We ran r²SCAN on CaScBO4 (P21/m, No. 11) and found that its average Bader volume of Ca is 11.6 Å³, its average Bader volume of Sc is 8.3 Å³, its average Bader volume of B is 1.2 Å³ and its average Bader volume of O is 12.9 Å³. We ran PBEsol on BeMg6Te7 (R3, No. 146) and found that its formation energy per atom is -0.74 eV/atom. We ran PBEsol+DMFT on VNi8 (I4/mmm, No. 139) and found that its largest persistent d-electron local moment in the paramagnet is 0.175 μ_B, its maximum equal-time d-shell moment is 1.885 μ_B and its m*/m_band is 1.777. When an As-on-Ga antisite defect neighboring C substituting for As in gallium arsenide is calculated with r²SCAN, the energy of the lowest-lying structure found with net charge +1 and pair distance 4.7 Å, referenced to the closest pair is -0.03 eV. When Sb substituting for Ge in ordered Sn0.75Ge0.25O2 (Immm, No. 71) (optimal growth conditions for forming the defect) is calculated with r2SCAN with HSE06 band edges (remark: further charges may be stable; Its formation energy is below zero at every Fermi level, so either the crystal takes up this defect in bulk, or a competing phase that would limit it isn't listed), the defect formation energy of the +1 charge state for E_F at the valence band edge is -3.04 eV. We ran r2SCAN + SOC on Na4MnIn3Se8 (R-3m) and found that its spin-only saturation magnetization μ₀M_s is 0.12 T. We ran r2SCAN + SOC on Sc2CrHfS6 (R3, No. 146) and found that its anisotropy constant K is 0.30 MJ/m³ and its magnetocrystalline anisotropy (MCA) is 0.38 meV per magnetic atom. We ran r²SCAN on La3Ga8 (Immm, No. 71) and found that its formation energy per atom is -0.73 eV/atom. When Ti2CrNi9 (P4/mmm, No. 123) is calculated with r²SCAN, the ρλ along the worst axis is 44.7 ×10⁻¹⁶ Ω m² and the spin polarisation of the current is -11 %. We ran r²SCAN on a neutral Zn-on-La antisite defect in CaLa2Zn3 (P4/mmm, No. 123) (supercell size: 24 atoms) and found that its mean density of states in a window of roughly ±0.4 eV centred on E_F is 0.754 states/eV per atom. When Sr3Al4O9 (P-1, No. 2) (at T = 600 K) is calculated with r²SCAN, the phonon frequency below which 50% of the heat is carried for a grain size of 100 nm is 54 cm^-1 and the phonon frequency below which 90% of the heat is carried for a grain size of 100 nm is 331 cm^-1. When Cs(NH3)OH (C2/m, No. 12) is calculated with HSE06, the calculated smallest direct gap is 5.50 eV and the calculated energy gap including spin-orbit interaction is 5.49 eV. We ran r2SCAN+U on Ba2Cu(PO4)2 (C2/m, No. 12) and found that its total magnetic moment per atom is 0.00 μB/atom. We ran r²SCAN on Ti2VSn2C2 (P-3m1) and found that its Wulff-averaged surface energy is 0.75 J m-2, its surface area fraction of the dominant form on the equilibrium crystal shape is 50 %, its flatness of the minimum-surface-energy crystal shape is 2.16, its elongation of the equilibrium crystal shape is 1, its Wadell sphericity of the Wulff polyhedron is 0.77 and its energy of formation for a particle 5 nanometres in size is -0.451 eV/atom. When Dy3BeCrS7 (P63, No. 173) is calculated with r2SCAN shifted to the HSE06 gap, the ordinary refractive index at 589 nm is 2.89 and the n_c(589 nm) is 3.07. When an In0.25Al0.6875Ga0.0625N/Al0.125Ga0.875N heterostructure, coherently strained to (0001)-oriented GaN is calculated with HSE06 + SOC, the calculated E_g(In0.25Al0.6875Ga0.0625N) is 3.495 eV and the calculated E_g(Al0.125Ga0.875N) is 3.466 eV. We ran r²SCAN on CeCoGe3 (I4mm, No. 107) and found that its Ce 5d PDOS at E_F (states/eV/Ce atom) is 0.20, its Ce 4f PDOS at E_F (states/eV/Ce atom) is 0.81, its Co 3d PDOS at E_F (states/eV/Co atom) is 0.51, its Ge 4s PDOS at E_F (states/eV/Ge atom) is 0.034 and its Ge 4p PDOS at E_F (states/eV/Ge atom) is 0.16. We ran r²SCAN on Cs4TlPb3F12 (Im-3m, No. 229) and found that its η of the EFG at Pb is 0.00. We ran r²SCAN on a beryllium oxide(1 1 1) slab (Pa-3, No. 205) and found that its γ_surf is 0.35 J m-2. When holes in HfGeO4 (I41/a) is calculated with HSE06 + SOC, the absolute Seebeck coefficient S(T = 600 K) at doping level N = 1e+18 cm⁻³ is 834 μV/K, the absolute Seebeck coefficient S(T = 600 K) at doping level N = 1e+19 cm⁻³ is 636 μV/K, the absolute Seebeck coefficient S(T = 600 K) at doping level N = 1e+20 cm⁻³ is 438 μV/K and the absolute Seebeck coefficient S(T = 600 K) at doping level N = 1e+21 cm⁻³ is 243 μV/K. We ran PBEsol+DMFT on Mn substituting for Cu (site 1 of 2) in enargite-type copper thiophosphate (1 out of 12) and found that its largest persistent d-electron local moment in the paramagnet is 4.636 μ_B and its maximum equal-time d-shell moment is 4.679 μ_B. When Ba3AsCl3 (Pm-3m, No. 221) is calculated with r2SCAN+rVV10, the shear modulus is 18 GPa and the Young's modulus is 45 GPa. When a FeCo(1 0 0) slab (Fd-3m, No. 227) is calculated with r²SCAN, the WF is 3.77 eV. We ran r²SCAN on Sr2CuZn2 (C2/m, No. 12) and found that its C46 is 1.6 GPa. When YHf3N4 (P63/mmc, No. 194) is calculated with r²SCAN, the average on-site IFC (Y) is 227 N/m, the average on-site IFC (Hf) is 221 N/m and the average on-site IFC (N) is 194 N/m. When the (100) surface of CdZn4O5 (I-4) (11.0 Å film) is calculated with r2SCAN+D4, the γ_surf is 1.66 J m-2. We ran r2SCAN+rVV10 on K2LaUTe4 (P2/m) and found that its lanthanum electric field gradient (V_zz) is 1.61 ×10²¹ V/m², its η of the EFG at La is 0.15, its unsigned quadrupole coupling constant (QCC) of La is 8.00 MHz and its highest nuclear quadrupole resonance frequency of lanthanum is 1.71 MHz. When AgCoTe4 (C2/m, No. 12) is calculated with r2SCAN+rVV10, the unscreened Drude plasma frequency ħω_p is 3.04 eV, the minimum Drude plasma frequency over polarization directions is 2.04 eV, the lowest plasmon energy is 17.08 eV, the quasi-static Q_LSPR (−ε_1/ε_2) at 633 nm is 0.13, the solar absorptance of an opaque sample is 41 % and the visible light transmittance of a 10 nm film is 19 %. We ran r2SCAN + SOC on ordered AgGe0.5Si0.5Te2 (Fmm2, No. 42) and found that its SOC-induced valence-band spin splitting is 13 meV, its spin-splitting coefficient α_VB is 0.55 eV Å, its spin splitting of the conduction band is 11 meV and its conduction-band spin-splitting coefficient α is 0.42 eV Å. We ran r²SCAN on Mg2VSbO6 (R3) and found that its C11 is 317 GPa, its C12 is 137 GPa, its C13 is 116 GPa, its C33 is 304 GPa, its C44 is 84.2 GPa and its C14 is 5.5 GPa. When a K6Ti2O7(1 1 -1) slab (P21/c, No. 14) is calculated with r²SCAN, the γ_surf is 0.48 J m-2. When Y2Ru2Ge2C (C2/m) is calculated with r²SCAN, the n(Y 4d) per atom summed over filled states is 2.0, the band center ε_4d − E_F of occupied Y states is -2.73 eV, the n(Ru 4d) per atom summed over filled states is 7.3, the band center ε_4d − E_F of occupied Ru states is -3.09 eV, the n(Ge 4s) per atom summed over filled states is 1.3 and the band center ε_4s − E_F of occupied Ge states is -9.32 eV.